Ca3IrAg (Fmmm) | r²SCAN | ρλ along the worst axis: 32.6 ×10⁻¹⁶ Ω m²
PdGeS3 (C2/m), vacancy on the palladium sublattice, in the growth environment that most promotes this defect | r2SCAN+rVV10 with HSE06 band edges | formation energy in the +2 charge state with the Fermi level at the valence band maximum: 1.75 eV | formation energy in the +1 charge state with the Fermi level at the valence band maximum: 1.77 eV | formation energy in the 0 charge state with the Fermi level at the valence band maximum: 2.21 eV | formation energy in the -1 charge state with the Fermi level at the valence band maximum: 3.02 eV | formation energy in the -2 charge state with the Fermi level at the valence band maximum: 4.47 eV
Y4GeTe2S (P2/m) | r2SCAN+rVV10 | DOS at EF: 0.35 per eV per atom
AgCuHgGeS4 (I-4), lithium at the mercury position, in the growth environment that most promotes this defect | r2SCAN with HSE06 band edges | formation energy in the 0 charge state with the Fermi level at the valence band maximum: 0.87 eV | formation energy in the -1 charge state with the Fermi level at the valence band maximum: 0.92 eV
Ti2Nb5 (R-3m) | MACE-MPA-0 (machine-learned potential) | bulk modulus: 140 GPa
Sc3CrO6 (R-3) | LAK | cell volume per atom: 11.6 Å³ per atom
URuSb2 (001) surface (P4/nmm), top layer half a layer of Sb, then U | r²SCAN | mean tensile surface stress (τ11 + τ22)/2: 0.7 N/m
Ag2SiTe2Se (Cmc21) | r2SCAN+rVV10 | Si–Se nearest-neighbor distance: 2.35 Å | Si–Te nearest-neighbor distance: 2.47 Å | Ag–Se nearest-neighbor distance: 2.66 Å